Crystal	Space group	Theory	Result
Co3NiSi4	R3, No. 146	GFN1-xTB (tight binding)	unit cell volume (hexagonal axes, 24 atoms) 280.3 Å³
columbite CaNb2O6	-	PBE0	unit-cell volume 453.6 Å³; number of formula units Z 4
KNa3WO5	P-1	DFT-r2SCAN	unit cell volume 260.6 Å³; number of atoms in the cell 20; volume per atom 13.03 Å³
SrHI3O9	P2_1/c, No. 14	AM05	cell volume V (Z = 4) 852.9 Å³; volume per atom 15.23 Å³
BaCd2P2	C2/m, No. 12	PBEsol+D3	conventional cell volume (10 atoms) 241.8 Å³
Cu3AsTe4	I-42m, No. 121	r2SCAN+rVV10	unit-cell volume (Z = 2) 417.1 Å³
MgNi4As2	P4_2/mnm, No. 136	DFT-r2SCAN	unit cell volume (14 atoms) 186.1 Å³
TiSiCSn	R3m, No. 160	rev-vdW-DF2	volume of the conventional unit cell (hexagonal axes, Z = 6) 398.9 Å³